Task: estimate the DFT-PBEsol result for CaLaZn (space group #107).
Answer: conventional cell volume (6 atoms) 173.9 Å³

Task: estimate the DFT (LDA) result for MnSe2 (space group Pa-3).
Answer: conventional cell volume 189.5 Å³ and number of formula units Z 4